Computed values

DFT-PBE gives ScInN2 (P3m1) a conventional cell volume (4 atoms) of 61.41 Å³.
r²SCAN+rVV10 predicts that LaNiCuGa (R3m, #160) has a cell volume V (hexagonal axes, 12 atoms) of 223.6 Å³ and a volume per atom of 18.64 Å³.
SOGGA predicts that Ba2Cu2HfSe5 (C2/m, #12) has a conventional cell volume (20 atoms) of 471.0 Å³.
PET-MAD-S 1.6 (machine-learned potential) gives Ti2Nb2Cu3 (P3m1, #156) a cell volume V of 103.1 Å³, a number of atoms in the cell of 7 and a volume per atom of 14.73 Å³.
r²SCAN+rVV10 predicts that Rb2Na2TeS (P4mm, #99) has a unit cell volume of 191.0 Å³ and a number of formula units Z of 1.
SevenNet-0 (machine-learned potential) gives PtRh4 (I4/m, #87) a unit cell volume of 145.6 Å³ and a number of atoms in the cell of 10.
DFT-r2SCAN predicts that BeWO3 (P21/c) has a conventional cell volume (Z = 8) of 373.2 Å³.
PET-OMat-S (machine-learned potential) gives Au5Bi (R32, #155) a volume of the unit cell (hexagonal axes) of 358.0 Å³, a number of formula units Z of 3 and a volume per atom of 19.89 Å³.
rev-vdW-DF2 gives NbMoPt6 (P-6m2, #187) a unit-cell volume (8 atoms) of 124.5 Å³.
DFT-r2SCAN predicts that SrZnSi2N4 (P-62c, #190) has a unit cell volume of 212.6 Å³ and a number of formula units Z of 2.
DFT-PBE gives KCaF3 (Pm-3m, #221) a volume of the unit cell (5 atoms) of 89.83 Å³.
DFT-r2SCAN predicts that Ca3Cu4 (Immm, #71) has a conventional cell volume of 305.8 Å³ and a number of formula units Z of 2.
DFT-r2SCAN predicts that AgCdHgGaTe4 (I-4, #82) has a unit cell volume (16 atoms) of 528.0 Å³.
CHGNet 0.3.0 (machine-learned potential) gives RbLaSe2 (R-3m, #166) a conventional cell volume (hexagonal axes) of 416.0 Å³ and a number of atoms in the cell of 12.
mBEEF gives BaSrSn2F12 (R-3m) a unit cell volume (hexagonal axes, 48 atoms) of 713.8 Å³ and a volume per atom of 14.87 Å³.
DFT-r2SCAN predicts that NaTi2O2N (P-3m1, #164) has a conventional cell volume (6 atoms) of 60.78 Å³.
HISS gives Na4NpO5 (I4/m, #87) a volume of the conventional unit cell (Z = 2) of 258.4 Å³ and a volume per atom of 12.92 Å³.
DFT-HSE06 predicts that TaMoSi2As2 (P4mm, #99) has a cell volume of 92.89 Å³ and a number of atoms in the cell of 6.
optB88-vdW gives 3R-NbSe2 a volume of the conventional unit cell (hexagonal axes) of 207.3 Å³ and a number of formula units Z of 3.
PET-OMAD-S (machine-learned potential) gives Na6CTe (Pmmm, #47) a cell volume V of 253.2 Å³, a number of atoms in the cell of 8 and a volume per atom of 31.66 Å³.
r²SCAN+rVV10 gives GdAg7HgSn3Te4Se8 (P1, #1) a cell volume V of 688.6 Å³ and a number of formula units Z of 1.
PET-MAD-S 1.6 (machine-learned potential) gives Li2LaInTe4 (P2/m, #10) a volume of the unit cell (8 atoms) of 235.7 Å³.
DFT (LDA) gives In3GaTe2Se2 (P3m1) a unit cell volume of 241.0 Å³ and a number of atoms in the cell of 8.
rVV10 gives FeC2N2SeS (Cm, #8) (remark: not the ground state) a volume of the conventional unit cell of 244.3 Å³ and a number of formula units Z of 2.